{"formula": "tetragonal CaLa2S4 (calcium lanthanum sulfide)", "sg": "I-42d, #122", "xc": "DD-r²SCANH with spin-orbit coupling", "energy by which the lowest direct gap exceeds the band gap with the DD-r2SCANH functional [eV]": 0.00}
{"formula": "monoclinic Cu4AgLuS4", "sg": "P2/c, #13", "xc": "DD-r²SCANH with spin-orbit coupling", "energy by which the lowest direct gap exceeds the band gap with the DD-r2SCANH functional [eV]": 0.06}
{"formula": "monoclinic MgFr2H4", "sg": "C2/m, #12", "xc": "DD-r²SCANH with spin-orbit coupling", "energy by which the lowest direct gap exceeds the band gap with the DD-r2SCANH functional [eV]": 0.01}
{"formula": "RbKSiF6", "sg": "P63mc", "xc": "DD-r²SCANH with spin-orbit coupling", "energy by which the lowest direct gap exceeds the band gap with the DD-r2SCANH functional [eV]": 0.00}
{"formula": "double perovskite Ba2NaIO6", "xc": "DD-r²SCANH with spin-orbit coupling", "energy by which the lowest direct gap exceeds the band gap with the DD-r2SCANH functional [eV]": 0.00}
{"formula": "Li5CuN2", "sg": "Pmmm", "xc": "DD-r²SCANH with spin-orbit coupling", "energy by which the lowest direct gap exceeds the band gap with the DD-r2SCANH functional [eV]": 0.23}
{"formula": "rhombohedral BaTl2Se2", "sg": "R-3m, #166", "xc": "DD-r²SCANH with spin-orbit coupling", "energy by which the lowest direct gap exceeds the band gap with the DD-r2SCANH functional [eV]": 0.00}
{"formula": "tetragonal CaCsICl2", "sg": "I4/mcm, #140", "xc": "DD-r²SCANH with spin-orbit coupling", "energy by which the lowest direct gap exceeds the band gap with the DD-r2SCANH functional [eV]": 0.00}
{"formula": "monoclinic Nb2CsO5F", "sg": "Cc, #9", "xc": "DD-r²SCANH with spin-orbit coupling", "energy by which the lowest direct gap exceeds the band gap with the DD-r2SCANH functional [eV]": 0.20}
{"formula": "Li5Nb5W3O24", "sg": "R3", "xc": "DD-r²SCANH with spin-orbit coupling", "energy by which the lowest direct gap exceeds the band gap with the DD-r2SCANH functional [eV]": 0.01}
{"formula": "rhombohedral B2O3 (boron oxide)", "sg": "R3, #146", "xc": "DD-r²SCANH", "energy by which the lowest direct gap exceeds the band gap with the DD-r2SCANH functional [eV]": 0.30}
{"formula": "orthorhombic ScCuRaSe3", "sg": "Cmcm, #63", "xc": "DD-r²SCANH with spin-orbit coupling", "energy by which the lowest direct gap exceeds the band gap with the DD-r2SCANH functional [eV]": 0.25}
{"formula": "monoclinic TiCa2GeO6", "sg": "P2_1/c, #14", "xc": "DD-r²SCANH with spin-orbit coupling", "energy by which the lowest direct gap exceeds the band gap with the DD-r2SCANH functional [eV]": 0.03}
{"formula": "tetragonal Ba2RaBr6", "sg": "I4/mmm, #139", "xc": "DD-r²SCANH with spin-orbit coupling", "energy by which the lowest direct gap exceeds the band gap with the DD-r2SCANH functional [eV]": 0.03}
{"formula": "Cs2AgScF6", "sg": "Fm-3m", "xc": "DD-r²SCANH with spin-orbit coupling", "energy by which the lowest direct gap exceeds the band gap with the DD-r2SCANH functional [eV]": 0.22}
{"formula": "rock-salt AgCl", "sg": "Fm-3m", "xc": "DD-r²SCANH with spin-orbit coupling", "energy by which the lowest direct gap exceeds the band gap with the DD-r2SCANH functional [eV]": 2.25}
{"formula": "Li2HfBr6", "sg": "C2/m", "xc": "DD-r²SCANH with spin-orbit coupling", "energy by which the lowest direct gap exceeds the band gap with the DD-r2SCANH functional [eV]": 0.04}
{"formula": "rhombohedral Au3K3P2", "sg": "R-3m, #166", "xc": "DD-r²SCANH with spin-orbit coupling", "energy by which the lowest direct gap exceeds the band gap with the DD-r2SCANH functional [eV]": 0.00}
{"formula": "monoclinic TlRbO", "sg": "C2/m, #12", "xc": "DD-r²SCANH with spin-orbit coupling", "energy by which the lowest direct gap exceeds the band gap with the DD-r2SCANH functional [eV]": 0.64}
{"formula": "monoclinic AgY2LiO4", "sg": "C2, #5", "xc": "DD-r²SCANH with spin-orbit coupling", "energy by which the lowest direct gap exceeds the band gap with the DD-r2SCANH functional [eV]": 2.11}
{"formula": "rhombohedral RbCsF2", "sg": "R-3m, #166", "xc": "DD-r²SCANH with spin-orbit coupling", "energy by which the lowest direct gap exceeds the band gap with the DD-r2SCANH functional [eV]": 0.34}
{"formula": "triclinic Al2YAsSe6", "sg": "P1, #1", "xc": "DD-r²SCANH with spin-orbit coupling", "energy by which the lowest direct gap exceeds the band gap with the DD-r2SCANH functional [eV]": 0.00}
{"formula": "monoclinic SrC4O4 (strontium squarate)", "sg": "C2/c, #15", "xc": "DD-r²SCANH with spin-orbit coupling", "energy by which the lowest direct gap exceeds the band gap with the DD-r2SCANH functional [eV]": 0.00}
{"formula": "trigonal GaInTe2", "sg": "P-3m1, #164", "xc": "DD-r²SCANH with spin-orbit coupling", "energy by which the lowest direct gap exceeds the band gap with the DD-r2SCANH functional [eV]": 0.05}
{"formula": "orthorhombic TaO2Cl (tantalum dioxychloride)", "sg": "Cmcm, #63", "xc": "DD-r²SCANH with spin-orbit coupling", "energy by which the lowest direct gap exceeds the band gap with the DD-r2SCANH functional [eV]": 0.00}
{"formula": "hexagonal NaCdS3C3N3", "sg": "P6_3/m, #176", "xc": "DD-r²SCANH with spin-orbit coupling", "energy by which the lowest direct gap exceeds the band gap with the DD-r2SCANH functional [eV]": 0.09}
{"formula": "orthorhombic Ba3Cs2GeCl4", "sg": "Immm, #71", "xc": "DD-r²SCANH with spin-orbit coupling", "energy by which the lowest direct gap exceeds the band gap with the DD-r2SCANH functional [eV]": 0.00}
{"formula": "orthorhombic WNbK3O7", "sg": "Cmc2_1, #36", "xc": "DD-r²SCANH with spin-orbit coupling", "energy by which the lowest direct gap exceeds the band gap with the DD-r2SCANH functional [eV]": 0.02}
{"formula": "cubic Sn3SeS2", "sg": "P2_13, #198", "xc": "DD-r²SCANH with spin-orbit coupling", "energy by which the lowest direct gap exceeds the band gap with the DD-r2SCANH functional [eV]": 0.10}
{"formula": "hexagonal Sc2O2S (scandium oxysulfide)", "sg": "P6_3/mmc, #194", "xc": "DD-r²SCANH", "energy by which the lowest direct gap exceeds the band gap with the DD-r2SCANH functional [eV]": 0.64}
{"formula": "orthorhombic Be2Na2Si3O9", "sg": "Pnma, #62", "xc": "DD-r²SCANH", "energy by which the lowest direct gap exceeds the band gap with the DD-r2SCANH functional [eV]": 0.00}
{"formula": "trigonal LaLi3As2", "sg": "P-3m1, #164", "xc": "DD-r²SCANH with spin-orbit coupling", "energy by which the lowest direct gap exceeds the band gap with the DD-r2SCANH functional [eV]": 0.45}